## CNGS (NbGa₃Ca₃Si₂O₁₄)
DFT-r2SCAN results
vibrational free energy at 50 K: 75 meV atom⁻¹
vibrational free energy at 100 K: 74 meV atom⁻¹
vibrational free energy at 200 K: 65 meV atom⁻¹
vibrational free energy at 298 K: 49 meV atom⁻¹
vibrational free energy at 600 K: -35 meV atom⁻¹
vibrational free energy at 1000 K: -199 meV atom⁻¹

## CuRhO₂(01-12) (R-3m) on top of ZnIn₂Te₄(100) (I-4), coincidence cell 2
r2SCAN+rVV10 results
separation work: 0.622 J/m2
d_min (film–substrate): 2.53 angstrom
interface dipole: -0.674 eV